Calculations on CaLaNi4Ge2 (space group P-6m2) with r2SCAN meta-GGA yield a C$_{abs}$/V of a small sphere in water (400–700 nm) of 25 μm²/μm³ and a C$_{abs}$/V of a small sphere in water (700–1350 nm) of 6.8 μm²/μm³. With HSE06 hybrid DFT, we obtain for rhombohedral BiFeO3 (space group R3c) a theoretical smallest valence-to-conduction band separation at the same k-point of 3.48 eV. With HSE06 hybrid DFT, we obtain for a (1 1 0)-oriented Pt$_{5}$Cu surface (space group C2/m, no. 12) (8.0 Å thin film) a near-Fermi-level density of states (DOS, window half-width ≈ 0.2 eV) of 0.740 states/eV per atom. With r2SCAN+rVV10, we obtain for the (11-23) surface of Mg4TeSe3 (space group R3m) a surface energy σ of 0.68 J/m2. With r2SCAN meta-GGA, we obtain for Y$_{3}$Mg$_{2}$RhIr$_{2}$Sn (space group Amm2, no. 38) a closest Rh–Sn contact distance of 2.67 Å, a closest Mg–Rh contact distance of 2.72 Å, a closest Mg–Ir contact distance of 2.81 Å, a closest Y–Ir contact distance of 2.97 Å and a closest Y–Rh contact distance of 2.98 Å. With r2SCAN+rVV10, we obtain for CaY$_{5}$Bi$_{6}$ (space group C2/m, no. 12) a 450 nm reflectance of 36 %, a 550 nm reflectance of 34 %, a 633 nm reflectance of 35 % and a 650 nm reflectance of 35 %. Calculations on La$_{3}$Rh$_{4}$Sn$_{13}$ (space group Pm$\bar{3}$n, no. 223) with r2SCAN meta-GGA yield a closest Rh–Sn contact distance of 2.68 Å, a Sn–Sn nearest-neighbor distance of 3.01 Å and a closest La–Sn contact distance of 3.44 Å. Calculations on a $\mathrm{V_{S}}$ center in zirconium disulphide (ZrS$_{2}$) (space group P6$_{3}$mc, no. 186) (Wyckoff 2a (0, 0, 0.12), at the chemical potential limit that most favors the defect) with r2SCAN+rVV10 with HSE06 band edges (remark: further charges may be stable) yield a formation energy (E$_{F}$ = E$_{g}$/2) of 1.35 eV. Calculations on Rb$_{2}$MgPaSe$_{4}$ (space group P2/m, no. 10) with r2SCAN+rVV10 yield an E_above_hull of 25 meV per atom, an atomization energy per atom of 4.21 eV atom⁻¹, a crystal density of 5.19 g/cm^3 and a ΔE$_{f}$ with SOC of -1.568 eV atom⁻¹. Calculations on Ir$_{5}$Ga$_{6}$ (space group Immm, no. 71) with r2SCAN meta-GGA yield a mean atoms-in-molecules (AIM) basin volume for Ir of 18.8 Å³ and a mean atoms-in-molecules (AIM) basin volume for Ga of 11.1 Å³. With r2SCAN meta-GGA, we obtain for La3Au8Sn3 (space group C2/m) an average volume per atom of 22.9 Å³ per atom. With r2SCAN meta-GGA, we obtain for Ca$_{2}$CoAuN (space group P4/mmm, no. 123) a Curie-Weiss temperature θ$_{CW}$ of -655 K. With r2SCAN meta-GGA, we obtain for Ga7AlO12 (space group P-1) an O 2p orbital occupancy per atom of 5.0 and a band center ε_2p − E$_{VBM}$ of occupied O states of -2.50 eV. Calculations on Li2HPO4 (space group Pmn21) with r2SCAN meta-GGA yield an E_above_hull of 35 meV per atom, an atomization energy per atom of 4.77 eV atom⁻¹ and a crystal density of 2.32 g/cm^3. Calculations on S on Ge's site in zinc-blende GeSi (space group F-43m) with r2SCAN with HSE06 band edges (remark: further charges may be stable) yield a ZPL position for hole capture by a center of charge 0 of 0.73 eV, a lattice relaxation energy for hole capture by the 0 charge state of 0.08 eV, a PL peak position for radiative hole capture by the 0 charge state of 0.65 eV and a free-to-bound emission linewidth at 300 K (hole capture in charge state 0) of 0.15 eV. Calculations on AgMgZnGaS4 (space group I-4) with SevenNet-0 (machine-learned potential) yield a G$_{VRH}$ of 20.43 GPa, an E$_{Hill}$ of 54.89 GPa, a maximum zone-centre vibrational frequency of the computational cell of 312.9 cm⁻¹, a mixing energy relative to AgZn$_{2}$GaS$_{4}$ and AgMg$_{2}$GaS$_{4}$ in the I$\bar{4}$2m structure of -0.015 meV per atom, a Poisson's ratio from the Hill-averaged bulk and shear moduli of 0.344 and a polycrystalline P-wave velocity of 4.782 km s⁻¹.